DFT results

We ran DFT-HSE06 on NaLiGeS3 (Cc, #9) and found that its theoretical minimum direct energy gap is 3.85 eV.

We ran DFT-HSE06 on RbBiF6 (R-3, #148) and found that its theoretical minimum direct energy gap is 5.92 eV and its crystallographic density D_x is 3.08 g/cm^3.

When MgTaAsS (P63mc, #186) (no spin) is calculated with DFT-r2SCAN, the theoretical minimum direct energy gap is 0.64 eV.

When KCd4As3 (P4/mmm, #123) is calculated with DFT-HSE06, the theoretical minimum direct energy gap is 0.48 eV.

When CuZn2AlSe4 (I-42m) is calculated with r2SCANh, the theoretical minimum direct energy gap is 2.18 eV, the crystallographic density D_x is 5.04 g/cm^3 and the decomposition energy (negative if stable) is 0 meV/atom.

In the lab, LuCuSe2 (trigonal, P-3) shows a density of 7.35 g/cm³ (X-ray). We ran DFT-HSE06 on LuCuSe2 (P3m1) and found that its theoretical minimum direct energy gap is 2.43 eV, its crystallographic density D_x is 7.22 g/cm^3 and its decomposition energy (negative if stable) is 5 meV/atom.

We ran DFT-HSE06 on LuAgF4 (Cm, #8) and found that its theoretical minimum direct energy gap is 4.61 eV, its crystallographic density D_x is 7.76 g/cm^3 and its decomposition energy (negative if stable) is 14 meV/atom.

We ran DFT-HSE06 on La2CI2 (R-3m, #166) and found that its theoretical minimum direct energy gap is 0.97 eV.

When LiCrO2 (Cmc21, #36) is calculated with DFT-r2SCAN, the theoretical minimum direct energy gap is 2.99 eV.

When Cs3BiCl6 (I4/m) is calculated with DFT-HSE06, the theoretical minimum direct energy gap is 5.04 eV.

We ran DFT-HSE06 on YBiTeSe2 (R3m, #160) and found that its theoretical minimum direct energy gap is 1.44 eV.

We ran DFT-r2SCAN on Cs2BeGeO4 (F-43m) and found that its theoretical minimum direct energy gap is 5.10 eV.